First-principles data

Ag4SiGeSe2S4 in Cm | PBEsol | cell volume (24 atoms) 535.4 Å³ | volume per atom 22.31 Å³
In3O4F in Cc | r2SCAN | cell volume (32 atoms) 430.4 Å³
orthorhombic YFeAl4 intermetallic in Pmma | PET-OMat-S (machine-learned potential) | cell volume (12 atoms) 206.7 Å³
CsScSSe in R3m | SevenNet-l3i5 (machine-learned potential) | cell volume (hexagonal axes) 334.3 Å³ | number of atoms in the cell 12 | volume per atom 27.85 Å³